With PBEsol, we obtain for tetragonal SrVAlS<sub>4</sub> (#125) a volume of the unit cell (14 atoms) of 321.2 Å³.
Calculations on BaGaSbF (P4/nmm) with PBEsol yield a conventional cell volume of 191.3 Å³, a number of atoms in the cell of 8 and a volume per atom of 23.92 Å³.
Calculations on NaYSSe (R3m) with HSE06 yield a cell volume (hexagonal axes, 12 atoms) of 289.6 Å³ and a volume per atom of 24.14 Å³.
Calculations on hexagonal La<sub>3</sub>Ru<sub>2</sub>NiSn<sub>3</sub> (#189) with PBEsol yield a cell volume V of 195.4 Å³ and a number of formula units Z of 1.
Calculations on CaYPd4Au2 (Pmm2) with r2SCAN yield a volume of the conventional unit cell of 145.8 Å³ and a number of atoms in the cell of 8.
Calculations on orthorhombic Pd<sub>4</sub>GaBi (#53) with r2SCAN yield a conventional cell volume of 207.1 Å³ and a number of formula units Z of 2.
Calculations on rhombohedral Ca<sub>2</sub>Pd<sub>3</sub>Si (#166) with HSE06 yield a conventional cell volume (hexagonal axes) of 330.5 Å³ and a number of atoms in the cell of 18.
Calculations on rhombohedral ordered MoGe<sub>0.75</sub>Si<sub>0.25</sub> (#146) with r2SCAN yield a cell volume (hexagonal axes, 24 atoms) of 362.4 Å³.
With TM, we obtain for Mg3NP (Pm-3m) a cell volume of 70.89 Å³ and a number of formula units Z of 1.
With PBEsol, we obtain for ScTi2H4 (Fd-3m) a unit cell volume (Z = 8) of 532.0 Å³ and a volume per atom of 9.500 Å³.
Calculations on tetragonal NiIn<sub>4</sub>Ag (#123) with r2SCAN yield a cell volume of 123.7 Å³, a number of formula units Z of 1 and a volume per atom of 20.61 Å³.
Calculations on TaTi2C (Cmmm) with PET-OMat-S (machine-learned potential) yield a cell volume V of 116.0 Å³ and a number of formula units Z of 2.
With HSE06, we obtain for rhombohedral Ba<sub>3</sub>SiS<sub>4</sub>O (#160) a volume of the conventional unit cell (hexagonal axes, Z = 3) of 757.2 Å³.
Calculations on hexagonal Nb<sub>5</sub>AlC<sub>2</sub> (#187) with PET-OMAD-S (machine-learned potential) yield a unit cell volume of 117.3 Å³ and a number of formula units Z of 1.
With rev-vdW-DF2, we obtain for trigonal SnMoTe<sub>4</sub> (#156) a cell volume of 169.8 Å³ and a number of formula units Z of 1.
With r2SCAN, we obtain for monoclinic dicopper tin trisulfide a unit-cell volume (Z = 4) of 479.5 Å³ and a volume per atom of 19.98 Å³.
Calculations on Zn4Se3O (P-43m) with SevenNet-l3i5 (machine-learned potential) yield a cell volume V (Z = 1) of 163.5 Å³.
Calculations on HfNb3N4 (P-6m2) with PBEsol yield a unit cell volume of 85.02 Å³, a number of atoms in the cell of 8 and a volume per atom of 10.63 Å³.
Calculations on Ta3WTe2S6 (Imm2) with r²SCAN+rVV10 yield a unit cell volume of 510.0 Å³ and a number of formula units Z of 2.
Calculations on orthorhombic CrPt<sub>2</sub> (#63) with r2SCAN yield a volume of the conventional unit cell of 178.7 Å³ and a number of atoms in the cell of 12.
With PBEsol, we obtain for rhombohedral Pd<sub>4</sub>AgCuAl<sub>2</sub> (#166) a cell volume V (hexagonal axes, 24 atoms) of 339.1 Å³.
With PET-OMAD-S (machine-learned potential), we obtain for tetragonal GaAl<sub>2</sub>As<sub>3</sub> (#119) a volume of the unit cell (Z = 2) of 274.3 Å³ and a volume per atom of 22.85 Å³.
With EAM (force field), we obtain for orthorhombic ordered W<sub>0.2</sub>Mo<sub>0.8</sub> (#69) a cell volume (20 atoms) of 314.2 Å³.
With PBEsol, we obtain for rhombohedral sodium yttrium sulfide (NaYS<sub>2</sub>) (#166) a unit cell volume (hexagonal axes, 12 atoms) of 265.0 Å³ and a volume per atom of 22.08 Å³.